Computed values

Task: estimate the r2SCAN shifted to the HSE06 gap result for NpLi$_7$O$_6$ (R3).
Answer: long-wavelength index of refraction 1.78, high-frequency dielectric constant 3.18, RI at 589 nm 1.81, zero-frequency electronic birefringence Δn(0) 0.038, birefringence at 589 nm 0.039 and V-number 37